First-principles data

crystal, symmetry, method, remark, result
MgZn2-type ScFe₂, -, DFT-PBE, -, magnetic moment 2.66 μB per formula unit
tetragonal CoPd₃, I4/mmm, WC, -, total magnetic moment 2.91 μB per formula unit
tetragonal CaCo₂As₂, I4/mmm, HISS, -, total spin moment per formula unit 1.75 μB
orthorhombic K₂Np₂Se₅, Cmce, r2SCAN+rVV10, -, net magnetic moment 6.00 μB per formula unit
cubic CsKUBr₆, F4̄3m, PBEsol+SOC, another spin order may be lower, total magnetic moment 1.60 μB/formula unit
trigonal KAu₃S₂, P3̄m1, DFT-HSE06, -, total spin moment 0.00 μB per formula unit
orthorhombic NiPd₃Sb₂, Cmc2₁, DFT-r2SCAN, -, net moment m per formula unit 0.00 Bohr magnetons
orthorhombic AgFe₃Se₅, C222₁, DFT-r2SCAN, -, total magnetic moment 0.00 μB/formula unit